Computed values

Q: What does r²SCAN give for tetragonal In$_{2}$Zn$_{5}$S$_{8}$ (I$\bar{4}$m2)?
A: The highest polar LO phonon frequency is 354 1/cm.

Q: What does r²SCAN give for triclinic ZrHf$_{3}$O$_{8}$ (P$\bar{1}$)?
A: The highest polar LO phonon frequency is 804 1/cm.

Task: estimate the r²SCAN result for orthorhombic AuBaSF (Cmme).
Answer: highest polar LO phonon frequency 331 1/cm

Q: What does r2SCAN and r2SCAN+rVV10 give for rock salt TlCl?
A: The highest polar LO phonon frequency is 168 1/cm.
In experiments on TlCl (Pm-3m), the zone-centre LO phonon is 159 cm⁻¹.

Q: What does r2SCAN+U and HSE06 give for monoclinic AlMnBaF$_{7}$ (C2/c)?
A: The highest polar LO phonon frequency is 691 1/cm.

Q: What does r²SCAN give for monoclinic La$_{2}$Si$_{2}$O$_{7}$ (C2/m)?
A: The highest polar LO phonon frequency is 1080 1/cm.

Task: estimate the r²SCAN result for tetragonal SnZn$_{2}$SiAs$_{4}$ (I$\bar{4}$2m).
Answer: highest polar LO phonon frequency 413 1/cm

Task: estimate the r²SCAN result for orthorhombic TiSr$_{2}$BaO$_{5}$ (Immm).
Answer: highest polar LO phonon frequency 667 1/cm

Task: estimate the r²SCAN result for rhombohedral RhDySr$_{3}$O$_{6}$ (R$\bar{3}$c).
Answer: highest polar LO phonon frequency 598 1/cm

Q: What does r2SCAN+U+rVV10 and HSE06 give for FeSn2F6 (P-1)?
A: The highest polar LO phonon frequency is 464 1/cm.

Q: What does r²SCAN give for orthorhombic TaMg$_{2}$N$_{3}$ (Cmc2$_{1}$)?
A: The highest polar LO phonon frequency is 873 1/cm.

Q: What does r²SCAN give for hexagonal KGe$_{3}$TaO$_{9}$ (P$\bar{6}$c2)?
A: The highest polar LO phonon frequency is 934 1/cm.

Q: What does r2SCAN and r2SCAN+rVV10 give for tetragonal TiMgAg$_{2}$Se$_{4}$ (I$\bar{4}$)?
A: The highest polar LO phonon frequency is 349 1/cm.

Q: What does r2SCAN and HSE06 give for tetragonal Ag$_{3}$F$_{4}$ (I$\bar{4}$2d)?
A: The highest polar LO phonon frequency is 380 1/cm.

Q: What does r²SCAN give for rhombohedral La$_{2}$CaGeO$_{6}$ (R$\bar{3}$)?
A: The highest polar LO phonon frequency is 663 1/cm.

Task: estimate the r²SCAN result for Li2Si2O5 (Ccc2).
Answer: highest polar LO phonon frequency 1265 1/cm

Q: What does r²SCAN give for monoclinic NaMg(SO$_{4}$)F·2H$_{2}$O (P2$_{1}$/m)?
A: The highest polar LO phonon frequency is 3639 1/cm.